DFT results

compound  space group  functional  volume of the conventional unit cell [Å³]  number of atoms in the cell
Mg-La-Ru compound MgLa₃Ru  No. 221  MS1  167.8  5
LiClO4  Pnma  DFT (r2SCAN)  283.0  24